First-principles data

GaNbO4 [C2/m] was studied in r2SCAN+D3(BJ)-ATM, where its mean electronic dielectric constant ε_∞ equals 4.213 and its static refractive index n(0) averaged over directions equals 2.053. Within GGA-PBEsol, monoclinic In2Ga2AlAs2P3 [Cm] (remark: doubtful) is found to have a mean electronic dielectric constant ε_∞ of 11.44 and a static refractive index n(0) averaged over directions of 3.383. vacancy-ordered double perovskite rubidium hexachlorotitanate was studied in SG4, where its mean electronic dielectric constant ε_∞ equals 3.374, its static refractive index n(0) averaged over directions equals 1.837 and its extraordinary minus ordinary refractive index equals 0.000. rhombohedral MgSiS3 [R-3] was studied in GGA-PBEsol, where its mean electronic dielectric constant ε_∞ equals 7.432 and its static refractive index n(0) averaged over directions equals 2.726. SnHfSi2O7 [C2] was studied in GGA-PBEsol, where its mean electronic dielectric constant ε_∞ equals 4.129 and its static refractive index n(0) averaged over directions equals 2.032. monoclinic Sc2CuAgSe4 [Cm] (3 GPa) was studied in r²SCAN (remark: doubtful), where its mean electronic dielectric constant ε_∞ equals 9.752 and its static refractive index n(0) averaged over directions equals 3.123. rhombohedral CaHgI2 [R-3m] was studied in AM05, where its mean electronic dielectric constant ε_∞ equals 3.727, its static refractive index n(0) averaged over directions equals 1.931 and its extraordinary minus ordinary refractive index equals -0.009. monoclinic Y2TeSeF2 [C2/m] (biaxially strained by +0.5% in the (010) plane) was studied in r²SCAN (remark: doubtful), where its mean electronic dielectric constant ε_∞ equals 5.766 and its static refractive index n(0) averaged over directions equals 2.401.